Calculated properties

Within r²SCAN+rVV10, orthorhombic Cs₂TiS₃ (Cmcm) is found to have a cell volume (24 atoms) of 735.1 Å³ and a volume per atom of 30.63 Å³. Li3Sr3H7F2 (P4/mmm) was studied in r2SCAN meta-GGA, where its volume of the unit cell equals 165.0 Å³ and its number of formula units Z equals 1.